Simulation summary

Calculations on ThPtGe (space group P63/mmc) with r2SCAN meta-GGA yield a unit-cell volume of 131.2 Å³ and a number of atoms in the cell of 6.